Simulation summary

Ag vacancy in chalcopyrite AgGaS2 (I-42d) (in the growth that favours it most) was studied in r²SCAN with HSE06 band edges, where its formation energy with Fermi level in mid gap equals 0.00 eV.
Interstitial Cu in HoCuS2 (Pnma) (in the growth that favours it most) was studied in r²SCAN with HSE06 band edges (remark: further charges may be stable), where its formation energy with Fermi level in mid gap equals 0.66 eV.
The H interstitial in tetragonal NaPrO2 (I41/amd) (at the defect's most favorable μ limit) was studied in r²SCAN with HSE06 band edges, where its formation energy with Fermi level in mid gap equals 0.79 eV.
A S interstitial in orthorhombic Mg2HgS3 (Fdd2) (at the defect's most favorable μ limit) was studied in r²SCAN with HSE06 band edges (remark: further charges may be stable), where its formation energy with Fermi level in mid gap equals 1.28 eV.
Interstitial Y in YVO4 (Cmcm) (in the growth that favours it most) was studied in r²SCAN with HSE06 band edges (remark: further charges may be stable), where its formation energy with Fermi level in mid gap equals -0.69 eV.
A Ge antisite on the Al site in half-Heusler LiAlGe (at the defect's most favorable μ limit) was studied in r²SCAN with HSE06 band edges, where its formation energy with Fermi level in mid gap equals 0.62 eV.
Within r²SCAN with HSE06 band edges, a Sr antisite on the Hf site in perovskite strontium hafnium sulfide (at the defect's most favorable μ limit) (remark: further charges may be stable) is found to have a formation energy with Fermi level in mid gap of 1.66 eV.
Li at the Mg position in orthorhombic ordered MgTe0.75S0.25 (Pmn21) (4b position, fractional coordinates 0.23, 0.68, 0.0, optimal growth conditions for forming the defect) was studied in r²SCAN+rVV10 with HSE06 band edges (remark: further charges may be stable), where its formation energy with Fermi level in mid gap equals 0.24 eV.
Ca vacancy in Ca6GaN5 (P63/mcm) (in the growth that favours it most) was studied in r²SCAN with HSE06 band edges (remark: further charges may be stable), where its formation energy with Fermi level in mid gap equals 2.91 eV.
F on S's site in Ca(SCN)2 (C2/c) (in equilibrium with the phases into which the crystal would decompose) was studied in r²SCAN with HSE06 band edges (remark: further charges may be stable), where its formation energy with Fermi level in mid gap equals 1.67 eV.
Within r²SCAN+rVV10 with HSE06 band edges, a vacant Al site in orthorhombic Sr3AlP3 (Cmce) (at the defect's most favorable μ limit) (remark: further charges may be stable) is found to have a formation energy with Fermi level in mid gap of 1.93 eV.
An O interstitial in orthorhombic magnesium selenate (MgSeO4) (Pnma) (atomic chemical potentials pinned by the products of host decomposition) was studied in r²SCAN with HSE06 band edges, where its formation energy with Fermi level in mid gap equals 2.66 eV.
O vacancy in C11H13ClN2O2 (P21) (site 2a at 0.41 0.95 0.15, in equilibrium with the phases into which the crystal would decompose) was studied in r²SCAN+rVV10 with HSE06 band edges, where its formation energy with Fermi level in mid gap equals 0.46 eV.
A Cd antisite on the Ge site in stannite Ag2CdGeSe4 (at the defect's most favorable μ limit) was studied in r²SCAN+rVV10 with HSE06 band edges, where its formation energy with Fermi level in mid gap equals 1.40 eV.
Within r²SCAN with HSE06 band edges, a Ta antisite on the Lu site in fergusonite lutetium orthotantalate (C2/c) (at the defect's most favorable μ limit) is found to have a formation energy with Fermi level in mid gap of -1.22 eV.
A vacant In site in monoclinic ordered CuInSe1.5S0.5 (C2) (at the defect's most favorable μ limit) was studied in r²SCAN with HSE06 band edges (remark: further charges may be stable), where its formation energy with Fermi level in mid gap equals 1.93 eV.